First-principles data

With HSE06+SOC, we obtain for holes in the valence band of Al2Si4O10(O2) (P-1, no. 2) (remark: The holes are so heavy that they may hop rather than move in bands, which the calculation assumes) a maximum PF/τ at 300 K of 0.25 ×10¹⁰ W/(m K² s), a maximum PF/τ at 600 K of 0.12 ×10¹⁰ W/(m K² s) and a maximum PF/τ at 900 K of 0.084 ×10¹⁰ W/(m K² s). Calculations on Mg6MnCrO8 (P4/mmm, no. 123) with r2SCAN+U yield a CIE 1976 lightness of 30, an a* (CIELAB colour) of -1, a b* of -6 and a CIE 1976 a,b chroma of 6. With r2SCAN+U shifted to the HSE06 gap, we obtain for yttrium chromite (C2/c, no. 15) a refractive index at 589 nm at 30° to the c axis of 2.13, a refractive index n_b at 589 nm of 2.14 and an index of refraction at 50° to the a-axis for a wavelength of 589 nm of 2.17. With r2SCAN+SOC, we obtain for holes in MgIn2O4 (Imma) an absolute Seebeck coefficient S(T = 900 K) at doping level N = 1e+18 cm⁻³ of 890 μV K⁻¹, an absolute Seebeck coefficient S(T = 900 K) at doping level N = 1e+19 cm⁻³ of 692 μV K⁻¹, an absolute Seebeck coefficient S(T = 900 K) at doping level N = 1e+20 cm⁻³ of 494 μV K⁻¹ and an absolute Seebeck coefficient S(T = 900 K) at doping level N = 1e+21 cm⁻³ of 296 μV K⁻¹. Calculations on lithium tetraiodoaluminate (I-4, no. 82) with HSEsol yield a calculated band gap of 4.62 eV. With r2SCAN+rVV10, we obtain for antiperovskite Y3AlC a calculated band gap of 0.00 eV. Calculations on Bi at the Sb position in Ga4GeSb2Te (I-42m, no. 121) (1 in 10) with r2SCAN+rVV10 yield a calculated width of the largest electronic gap close to E_F of 0.469 eV and a calculated energy gap between occupied and unoccupied states of 0.469 eV. Calculations on Ba3TiS5 (I4/mcm, no. 140) with r2SCAN+rVV10 yield a root-mean-square displacement of Ba along one axis at 298 K of 0.109 Å, a root-mean-square displacement of Ti along one axis at 298 K of 0.087 Å and a root-mean-square displacement of S along one axis at 298 K of 0.122 Å.